r²SCAN+D3(BJ) gives AgCuCdSiSe4 in I-4 a conventional cell volume of 376.4 Å³ and a number of atoms in the cell of 16.
HSE06+D3 predicts that ZnAsS3 in C2/m has a cell volume (Z = 4) of 421.5 Å³.
PET-OMat-S (machine-learned potential) gives MoRu5 in Cm, No. 8 a volume of the unit cell of 168.9 Å³ and a number of formula units Z of 2.
MACE-MPA-0+D3(BJ) (machine-learned potential) gives Sr2La2O2S3 in C2/m, No. 12 a cell volume V (Z = 2) of 437.0 Å³.
DFT-r2SCAN predicts that Sn2SeS3 in P1 has a volume of the unit cell of 179.0 Å³, a number of formula units Z of 1 and a volume per atom of 29.83 Å³.
DFT-PBEsol gives rhodium aluminide (RhAl) in P2_13, No. 198 a unit cell volume of 109.1 Å³, a number of formula units Z of 4 and a volume per atom of 13.64 Å³.
PET-MAD (a learned potential that was trained on r²SCAN), at its own relaxed structure and not DFT's predicts that rutile osmium dioxide has a cell volume of 63.78 Å³ and a number of formula units Z of 2.
MACE-MPA-0 (machine-learned potential) gives TiVGeSi3 in C2, No. 5 a unit cell volume of 165.3 Å³ and a number of atoms in the cell of 12.